First-principles data

When amorphous Al50Si50 oxynitride with 8% N is calculated with r²SCAN+rVV10 (remark: a learned potential made the glass; this method failed its lab check; its conductivities tend to be low), the vibrational thermal conductivity at 600 K in the Allen–Feldman model is 1.36 W m⁻¹ K⁻¹.
When Si0.85Ge0.15O2 glass is calculated with r²SCAN+rVV10 (remark: a learned potential made the glass; the cells have voids; this method failed its lab check; its conductivities tend to be low), the vibrational thermal conductivity at 100 K in the Allen–Feldman model is 0.449 W m⁻¹ K⁻¹, the vibrational thermal conductivity at 150 K in the Allen–Feldman model is 0.610 W m⁻¹ K⁻¹, the vibrational thermal conductivity at 200 K in the Allen–Feldman model is 0.717 W m⁻¹ K⁻¹, the vibrational thermal conductivity at 250 K in the Allen–Feldman model is 0.794 W m⁻¹ K⁻¹, the vibrational thermal conductivity at 400 K in the Allen–Feldman model is 0.930 W m⁻¹ K⁻¹ and the vibrational thermal conductivity at 500 K in the Allen–Feldman model is 0.980 W m⁻¹ K⁻¹.